According to DFT-PBEsol, BaGa2Al2O7 (R32) has a unit cell volume (hexagonal axes, 36 atoms) of 648.8 Å³ and a volume per atom of 18.02 Å³.
According to DFT-PBEsol, TlBiS2 (R-3m) has a conventional cell volume (hexagonal axes) of 312.4 Å³ and a number of formula units Z of 3.
At the DFT-PBEsol level, orthorhombic Co-Ni compound CoNi (Pmma) shows a unit cell volume of 41.52 Å³, a number of atoms in the cell of 4 and a volume per atom of 10.38 Å³.
According to DFT-r2SCAN, tetragonal Pt-Ag-Zn compound Pt5Ag2Zn (I4/mmm) has a volume of the conventional unit cell (16 atoms) of 247.5 Å³ and a volume per atom of 15.47 Å³.
According to SevenNet-l3i5 (machine-learned potential), orthorhombic Lu-Ni-Al compound Lu2Ni2Al (Immm) has a cell volume V (10 atoms) of 178.8 Å³.
According to DFT-r2SCAN, monoclinic KCuTiSeS2 (P21/m) has a conventional cell volume of 257.4 Å³, a number of formula units Z of 2 and a volume per atom of 21.45 Å³.
According to DFT-PBEsol, tetragonal HfTi2V2N5 (hafnium titanium vanadium nitride) (I4/mmm) has a unit cell volume (Z = 2) of 190.0 Å³ and a volume per atom of 9.501 Å³.
According to revTPSS, monoclinic Rb2CO3 (rubidium carbonate) (P21/c) has a conventional cell volume of 454.8 Å³, a number of atoms in the cell of 24 and a volume per atom of 18.95 Å³.